crystal; symmetry; system; functional; dopant donor ionization energy EC − ED [eV]; ionisation energy of the defect's deepest level with respect to the closer band edge [eV]; acceptor ionization energy ΔEA from the valence band edge [eV]
silver oxalate; P21/c; point defect Cd_Ag; r2SCAN, against HSE06's band edges; 1.35; 1.35; 2.68